When an AcGaGe(011) slab (Imma) is calculated with r2SCAN meta-GGA, the E_surf is 0.94 J m-2.
We ran MS2 on a CsLi2Cl3(110) slab (Cmcm) (14.6 Å film) (remark: doubtful: it includes the strain energy of another functional's geometry) and found that its E_surf is 0.10 J m-2.